Simulation summary

When V2SeS (Imm2) is calculated with LDA, the volume of the unit cell is 110.7 Å³ and the number of atoms in the cell is 8. When V3 W5 (P4/mmm) is calculated with SCAN+rVV10, the volume of the unit cell is 116.6 Å³ and the number of formula units Z is 1. When monoclinic zinc diarsenide is calculated with OFR2, the volume of the unit cell is 547.0 Å³ and the number of atoms in the cell is 24. We ran r²SCAN on Ba2ScNbO6 (Pmm2) and found that its volume of the unit cell (Z = 1) is 141.7 Å³. When K2PbSnIBr5 (Pmmm) is calculated with MACE-MPA-0 (machine-learned potential), the volume of the unit cell is 430.8 Å³ and the number of atoms in the cell is 10. We ran r²SCAN on spinel cadmium aluminum oxide (Fd-3m) and found that its volume of the unit cell is 587.4 Å³, its number of atoms in the cell is 56 and its volume per atom is 10.49 Å³. We ran PET-OMat-S (machine-learned potential) on Ga2AlNAs2 (I-4m2) and found that its volume of the unit cell is 228.9 Å³ and its number of formula units Z is 2. We ran PET-OMat-S (machine-learned potential) on S2 Sc6 Zn1 (P-62m) and found that its volume of the unit cell is 173.3 Å³ and its number of formula units Z is 1. When B10 H8 Mg1 (C2/c) is calculated with r²SCAN, the volume of the unit cell (76 atoms) is 1043 Å³. We ran SCAN on ZnSnP2 (zinc tin diphosphide) (P-4m2) and found that its volume of the unit cell (Z = 1) is 89.96 Å³. We ran r²SCAN on Sr15CaY8Ta8O48 (I-4) and found that its volume of the unit cell (160 atoms) is 2254 Å³. We ran r²SCAN+rVV10 on Bi6 Ge1 Te10 (R-3m) and found that its volume of the unit cell (hexagonal axes, 51 atoms) is 1731 Å³. When Cs2 In1 Te2 Tl1 (Pm) is calculated with HSE, the volume of the unit cell is 559.8 Å³ and the number of formula units Z is 2. When Ge1 Rh3 Y4 (Pmm2) is calculated with r²SCAN, the volume of the unit cell is 173.2 Å³ and the number of formula units Z is 1. We ran HSE on Be2 Na2 O3 (I2_13) and found that its volume of the unit cell (Z = 4) is 339.6 Å³ and its volume per atom is 12.13 Å³. When B-type samarium(III) oxide is calculated with SCAN, the volume of the unit cell is 444.9 Å³ and the number of atoms in the cell is 30. When Cr2AlB2 MAB phase is calculated with HSE, the volume of the unit cell is 91.35 Å³, the number of formula units Z is 2 and the volume per atom is 9.135 Å³. We ran r²SCAN+rVV10 on Ba3 Ce1 Se7 (Imm2) and found that its volume of the unit cell is 680.9 Å³, its number of formula units Z is 2 and its volume per atom is 30.95 Å³. We ran r²SCAN on CaLaPd (Cmcm) and found that its volume of the unit cell (Z = 4) is 381.0 Å³ and its volume per atom is 31.75 Å³. We ran r²SCAN on Ac2 O6 Pt1 Sr1 (P2_1/c) and found that its volume of the unit cell is 306.6 Å³, its number of formula units Z is 2 and its volume per atom is 15.33 Å³. When F (Fmmm) is calculated with PET-MAD-S 1.6+D3(BJ) (machine-learned potential), the volume of the unit cell (8 atoms) is 118.7 Å³. We ran r²SCAN+rVV10 on LiZnN (lithium zinc nitride) (Pnma) and found that its volume of the unit cell (Z = 4) is 116.4 Å³. When LaAgInGa (F-43m) is calculated with r²SCAN, the volume of the unit cell is 371.4 Å³, the number of atoms in the cell is 16 and the volume per atom is 23.21 Å³. We ran rSCAN on La1 Nb2 O8 Sc1 (I-4) and found that its volume of the unit cell (Z = 2) is 298.0 Å³.